| compound | symmetry | theory | result | expt. |
|---|---|---|---|---|
| La-Pd-Ag compound La4Pd2Ag5 | P2/m, no. 10 | DFT (r2SCAN) | E above hull 62 meV atom⁻¹; crystal binding energy relative to isolated atoms 3.91 eV/atom; density of states at the Fermi energy 0.67 per eV per atom; bare electronic specific heat coefficient γ 17.4 mJ/(mol K²); theoretical density 7.91 g/cm^3 | - |
| Sc2CrCo5B2 | P4/mbm | DFT (r2SCAN) | E above hull 31 meV atom⁻¹; crystal binding energy relative to isolated atoms 5.09 eV/atom; density of states at the Fermi energy 0.28 per eV per atom; bare electronic specific heat coefficient γ 6.6 mJ/(mol K²); theoretical density 6.82 g/cm^3 | - |
| Ca-Pt-Zn compound Ca3Pt3Zn | Cmcm, no. 63 | DFT (r2SCAN) | E above hull 7 meV atom⁻¹; crystal binding energy relative to isolated atoms 4.49 eV/atom; density of states at the Fermi energy 0.34 per eV per atom; bare electronic specific heat coefficient γ 5.60 mJ/(mol K²); theoretical density 8.44 g/cm^3; formation energy with SOC -0.916 eV/atom | - |
| Mg-Zn compound Mg5Zn | Pmma, no. 51 | DFT (r2SCAN) | E above hull 26 meV atom⁻¹; crystal binding energy relative to isolated atoms 1.69 eV/atom; density of states at the Fermi energy 0.35 per eV per atom; bare electronic specific heat coefficient γ 4.98 mJ/(mol K²); theoretical density 2.47 g/cm^3 | - |
| Cr2As | P4/nmm | DFT (r2SCAN) | E above hull 74 meV atom⁻¹; crystal binding energy relative to isolated atoms 3.48 eV/atom; density of states at the Fermi energy 0.49 per eV per atom; bare electronic specific heat coefficient γ 3.51 mJ/(mol K²); theoretical density 6.36 g/cm^3 | density = 7.04 g/cm³ (tetragonal, 298 K) |
| magnesium zinc aluminum germanide (Mg3ZnAl3Ge2) | P-62m, no. 189 | DFT (r2SCAN) | E above hull 57 meV atom⁻¹; crystal binding energy relative to isolated atoms 2.92 eV/atom; density of states at the Fermi energy 0.23 per eV per atom; bare electronic specific heat coefficient γ 4.95 mJ/(mol K²); theoretical density 3.77 g/cm^3 | - |
| Ba-Rh-Pt-In compound Ba2RhPtIn4 | Amm2, no. 38 | DFT (r2SCAN) | E above hull 0.0 meV atom⁻¹; crystal binding energy relative to isolated atoms 3.79 eV/atom; density of states at the Fermi energy 0.45 per eV per atom; bare electronic specific heat coefficient γ 8.56 mJ/(mol K²); theoretical density 8.06 g/cm^3; formation energy with SOC -0.680 eV/atom | - |
| Pt6CuGa | Fm-3m | DFT (r2SCAN) | E above hull 35 meV atom⁻¹; crystal binding energy relative to isolated atoms 5.38 eV/atom; density of states at the Fermi energy 0.99 per eV per atom; bare electronic specific heat coefficient γ 18.72 mJ/(mol K²); theoretical density 18.41 g/cm^3; formation energy with SOC -0.253 eV/atom | - |